DFT results

AgCo$_{2}$Ni [#139] / SevenNet-l3i5 (machine-learned potential) / volume of the unit cell 101.4 Å³ / number of formula units Z 2
BaSnP2S6 [P21] / r2SCAN / volume of the unit cell 509.4 Å³ / number of formula units Z 2
Ga$_{3}$P$_{2}$As [#44] / PBE / volume of the unit cell (12 atoms) 261.0 Å³
Y$_{4}$Zn$_{2}$As$_{2}$O$_{5}$ [#166] / r2SCAN / volume of the unit cell (hexagonal axes) 613.5 Å³ / number of atoms in the cell 39
C10H9N3O2S2 [P-1] / r2SCAN+rVV10 / volume of the unit cell (52 atoms) 551.2 Å³
LiRhAl$_{2}$ [#225] / PBE / volume of the unit cell 219.7 Å³ / number of formula units Z 4
Y$_{3}$GaAlSb$_{5}$ [#160] / PET-OMAD-S (machine-learned potential) / volume of the unit cell (hexagonal axes) 1060 Å³ / number of formula units Z 3
Y$_{2}$La$_{4}$Pd$_{3}$Pt$_{3}$ [#139] / PBEsol / volume of the unit cell 539.9 Å³ / number of atoms in the cell 24